Computed values

* γ-Ba$_4$Ta$_2$O$_9$ (space group P6$_3$/m), +2.4% uniaxial strain along [1-100], other dimensions held: PBEsol energy relative to the unstrained structure 4.265 meV per atom, σ$_{uniaxial}$ (tensile > 0) 3.219 GPa
* CuSe2O5 (space group P21/c): r²SCAN c-axis hole mass m$_h$,c 5.4 m0, hole effective mass along b 5.7 m0, hole effective mass along a* 24 m0
* Ba2Sr2SeSTe2 (space group Pm), 2 + 2 superlattice: r²SCAN reciprocal of the direction-averaged inverse hole effective mass 0.504 m0
* tetragonal Sc$_4$Rh$_5$Al (space group P4/mmm): r²SCAN Im ε$_{inter}$ at ħω = 0.5 eV 114, Im ε$_{inter}$ at ħω = 0.75 eV 70, Im ε$_{inter}$ at ħω = 1 eV 42, Im ε$_{inter}$ at ħω = 1.25 eV 25, Im ε$_{inter}$ at ħω = 1.5 eV 19, Im ε$_{inter}$ at ħω = 2 eV 12
* monoclinic CaLaCu$_2$ (space group P2$_1$/m): r²SCAN 3d-projected local density of states at the Fermi level per eV per calcium atom 0.41, 5d-projected local density of states at the Fermi level per eV per lanthanum atom 1.23, 4f-projected local density of states at the Fermi level per eV per lanthanum atom 0.10, 3d-projected local density of states at the Fermi level per eV per copper atom 0.053
* tetragonal Ga$_2$AsP(100) [zincblende (110)]/cubic Ge(100) interface, lattice match 3: r2SCAN+rVV10 work of separation 1.43 J/m², minimum distance across the interface d$_{min}$ 2.40 Å, interface dipole barrier 0.0222 eV
* NaSnF2Cl (space group P21/m): r2SCANh calculated VBM–CBM gap 4.65 eV
* Ra2US6 (space group P42/nmc): r2SCAN+rVV10 conduction-band effective mass 7.10 m0
* orthorhombic Mo$_2$Ni$_6$P$_3$ (space group Pmmn): r²SCAN shear modulus 82.3 GPa, Young's modulus 221 GPa, Poisson coefficient 0.35, calculated density 8.36 g/cm³, bulk modulus under hydrostatic loading 239 GPa, universal anisotropy 0.52 [observed: Mo2Ni6P3 (orthorhombic): density = 7.63 g/cm³ (directly measured density)]
* orthorhombic scandium niobate (space group Pnc2), vacant O site, site 4c at 0.19 0.21 0.29: DD-RSH-CAM (remark: further charges may be stable) ε(+/2+) − E$_v$ 3.98 eV, E$_c$ − ε(+/2+) 1.93 eV, ε(0/+) − E$_v$ 4.87 eV, E$_c$ − ε(0/+) 1.03 eV
* rhombohedral Ba$_2$PCl(0001)/hexagonal BaAgSb(11$\bar{2}$0) interface, lattice match 2: r2SCAN+rVV10 work of separation 0.654 J/m², minimum distance across the interface d$_{min}$ 2.79 Å, interface dipole barrier -0.352 eV
* rhombohedral Ba$_6$NiPtAu$_2$ (space group R3): r²SCAN calculated VBM–CBM gap 0.00 eV
* Ca2RuIrSn4 (space group Amm2), Cu substituting for Ir, 1 in 4: HSE03 DOS within ~0.4 eV of E$_F$ 0.374 states/eV per atom
* tetragonal La$_2$Pt$_4$Zn$_3$Sn (space group P$\bar{4}$m2): r²SCAN plasma energy ħω_p 3.48 eV, RMS Fermi velocity 4.06 ×10⁵ m/s, λ × ρ$_0$ 18.0 ×10⁻¹⁶ Ω m², lowest free-carrier plasma energy 2.43 eV, plasma frequency along the direction where it is highest 3.90 eV, resistivity–mean free path product along the best axis 14.0 ×10⁻¹⁶ Ω m²
* tetragonal ordered CdTe$_{0.5}$Se$_{0.5}$ (space group I$\bar{4}$2d), Se antisite on the Cd site: r2SCAN+rVV10 with HSE06 band edges (remark: further charges may be stable) ZPL position for electron capture by a center of charge +1 1.23 eV, d$_{FC}$ (electron capture, initial charge state +1) 0.52 eV, average phonon energy for electron capture in charge state +1 16 meV, lower bound to the Huang-Rhys S factor for electron capture at a centre in charge state +1 33.2, classical barrier for nonradiative electron capture in the +1 charge state 0.24 eV, PL peak position for radiative electron capture by the +1 charge state 0.71 eV
* orthorhombic CoAlSi (space group Pnma): PBEsol+DMFT at 600 K with a fixed double counting, paramagnetic DMFT-calculated electronic gap of the paramagnet 0.0 eV, m*/m$_{band}$ (DMFT) 1.19, Sommerfeld coefficient γ per formula unit from DMFT 4.9 mJ/(mol K²), maximum instantaneous local moment along a single axis (DMFT) 1.30 Bohr magnetons, largest screened local moment along one axis from paramagnetic DMFT 0.07 Bohr magnetons